1. Cu2Co2TeO6 [C2/m]: r²SCAN (remark: another spin order may be lower) total spin moment 6.06 μB/formula unit
2. CoPt4 [I4/m, tetragonal]: PBEsol+SOC total magnetic moment 2.75 μB per formula unit
3. ScTi2CuB5 [Cmcm]: r²SCAN total magnetic moment per formula unit 0.00 μB
4. Mn5Co8Al3 [R-3m, rhombohedral]: r²SCAN (remark: the magnetic order is undecided) net magnetic moment 4.19 μB per formula unit
5. Fe2GeSi [P4/mmm, tetragonal]: r²SCAN total spin moment per formula unit 0.00 μB
6. TmPtCu3In [P63/mmc, hexagonal]: r²SCAN (remark: 4f moments left out) total magnetic moment per formula unit 0.00 μB
7. Mn4Pt4BiSb3 [P-43m]: r²SCAN (remark: another spin order may be lower) magnetic moment 16.63 μB/formula unit
8. NiZrSe5 [P21/m]: HSE06+D3 magnetic moment 0.00 μB per formula unit